Computed values

YPd4Ag (F-43m); hybrid DFT (HSE06); electronic density of states near the Fermi level (within about 0.2 eV): 0.624 states/eV per atom; Voigt–Reuss–Hill shear modulus: 48.21 GPa; E_Hill: 128.7 GPa; C11: 181.3 GPa; C12: 103.6 GPa; C44: 55.71 GPa
ScNbCo4 (F-43m); DFT-PBEsol; volume: 12 Å3/atom
Na2HgO2 (110) surface (I4/mmm); r2SCAN+rVV10; surface EA (semi-local DFT): 2.95 eV; VBM depth below vacuum (semi-local functional): 4.95 eV
c-indium oxide, holes; HSE06 + SOC (remark: The holes are so heavy that they may hop rather than move in bands, which the calculation assumes); highest power factor normalised by the relaxation time at room temperature: 21 ×10¹⁰ W/(m K² s); highest power factor normalised by the relaxation time at 600 K: 26 ×10¹⁰ W/(m K² s); highest power factor normalised by the relaxation time at 900 K: 25 ×10¹⁰ W/(m K² s)
AgInGa6 (Pmm2); DFT (r2SCAN); ΔEf: 0.1 eV atom⁻¹
Sr4YTi3O12 (Im-3m); DFT (r2SCAN); volume: 13 Å3/atom
EuAu2GaAl (P4/nmm); DFT (r2SCAN); average QTAIM charge of Eu: 1.42 e; average QTAIM charge of Au: -1.69 e; average QTAIM charge of Ga: 0.33 e; average QTAIM charge of Al: 1.63 e
HgGa4As4S (R3m); DFT (r2SCAN); nearest-neighbour bond length d(Ga–S): 2.28 Å; nearest-neighbour bond length d(Ga–As): 2.46 Å; nearest-neighbour bond length d(Hg–As): 2.55 Å